According to r2SCAN+U, FeO6RhSr2 (Fm-3m) has a lightness (L*) of 50, a CIELAB a* of 4, a b* of 0.00 and a C* (CIELAB color) of 4.